DFT results

Q: What does r2SCAN + SOC give for Mg(CH<sub>2</sub>N<sub>5</sub>)<sub>2</sub>·4H<sub>2</sub>O (space group P-1)?
A: The hole-band spin splitting is 0.00 meV, the spin-splitting parameter α of the valence band is 0.00 eV Å, the spin splitting Δ<sub>CB</sub> is 0.00 meV and the k-linear conduction-band spin-splitting coefficient is 0.00 eV Å.

Q: What does r2SCAN+rVV10 give for Pb<sub>2</sub>(C<sub>2</sub>O<sub>4</sub>)Br<sub>2</sub> (space group C2/m)?
A: The mean atomic volume is 17.3 Å^3/atom.